Simulation summary

DFT-PBE run on body-centered cubic Rb finished: unit-cell volume = 182.1 Å³, number of atoms in the cell = 2
MACE-MPA-0 (machine-learned potential) run on Cd2Mg6Hg2S8TeSe (space group Pm) finished: conventional cell volume (20 atoms) = 519.3 Å³